We ran PET-MAD-S 1.6 (machine-learned potential) on Cu₂HgGeTe₂SSe (Cm, monoclinic) and found that its unit cell volume (16 atoms) is 401.0 Å³. We ran r2SCAN meta-GGA on MnFe2Ge3 (Cmmm) and found that its unit cell volume (Z = 2) is 176.6 Å³. When Ce3Pd3Bi4 (I-43d) is calculated with BLYP, the unit cell volume (40 atoms) is 1104 Å³. We ran r2SCAN meta-GGA on Hf₃₅TlSn₃GeC₂₈Sb₁₀ (R3, rhombohedral) and found that its unit cell volume (hexagonal axes) is 4172 Å³ and its number of atoms in the cell is 234. When β-lithium aluminide is calculated with DFT (PBE), the unit cell volume is 256.1 Å³, the number of formula units Z is 8 and the volume per atom is 16.00 Å³. We ran r2SCAN meta-GGA on Mn₄NiIr (P4/mmm, tetragonal) and found that its unit cell volume (Z = 1) is 80.82 Å³. We ran r²SCAN+U on Ba7Cu24SnO32 (Fmm2) and found that its unit cell volume is 3832 Å³, its number of formula units Z is 4 and its volume per atom is 14.97 Å³. When Ta₅VPt₂ (P4̄m2, tetragonal) is calculated with MACE-MPA-0 (machine-learned potential), the unit cell volume is 134.1 Å³ and the number of atoms in the cell is 8. We ran r2SCAN meta-GGA on W₅Mo₄ (I4/mmm, tetragonal) and found that its unit cell volume is 285.3 Å³ and its number of formula units Z is 2. When Mg₁₆Sn₁₅SiP₃₂ (I4̄, tetragonal) is calculated with r²SCANh, the unit cell volume is 3146 Å³ and the number of formula units Z is 2. We ran N12 on La₂CoCuC (P4/mmm, tetragonal) and found that its unit cell volume (Z = 1) is 98.52 Å³. When La5Ni6Al9 (R-3m) is calculated with DFT (PBE), the unit cell volume (hexagonal axes) is 1198 Å³ and the number of atoms in the cell is 60.